First-principles data

TaSb3O8 (P1) by r2SCAN → electron m* (∥ b) 0.58 mₑ, m_e* along a 0.90 mₑ
InAlMgS₂Te₂ (C2, monoclinic) by HSE06@PBE → calculated energy band gap 2.19 eV
Tl₄FrCl₅ (Immm, orthorhombic) by r²SCAN+rVV10 shifted to the HSE06 gap → static refractive index n(0) 1.97, ε_inf 3.89, RI at 589 nm 2.04, long-wavelength Δn 0.021, birefringence value (Δn) at λ = 589 nm 0.022, Abbe no. 18
cubic caesium silver antimony chloride, hole-type charge carriers by r²SCAN+SOC → Seebeck coefficient at 900 K and a carrier concentration of 1e+18 cm⁻³ 659 uV/K, Seebeck coefficient at 900 K and a carrier concentration of 1e+19 cm⁻³ 461 uV/K, Seebeck coefficient at 900 K and a carrier concentration of 1e+20 cm⁻³ 265 uV/K, Seebeck coefficient at 900 K and a carrier concentration of 1e+21 cm⁻³ 80 uV/K